First-principles data

| formula | symmetry | system | functional | shortest Ge···Ge pair distance d_min [Å] |
|---|---|---|---|---|
| trigonal Ga11GeSe6S6 | P3 | intermediate defect pair | r²SCAN+D3(BJ) | 3.777 |